Computed values

Calculations on Pb2Te2O7 in Cm with DFT-r2SCAN yield a mean Bader charge (Pb) of 1.49 e, a mean Bader charge (Te) of 2.79 e and a mean Bader charge (O) of -1.22 e. Calculations on n-type conduction in vlodavetsite (Ca2Al(SO4)2ClF2·4H2O) with HSE06+SOC yield a highest power factor over relaxation time (300 K) of 3.0 ×10¹⁰ W/(m K² s), a highest power factor over relaxation time (600 K) of 8.3 ×10¹⁰ W/(m K² s) and a highest power factor over relaxation time (900 K) of 15 ×10¹⁰ W/(m K² s).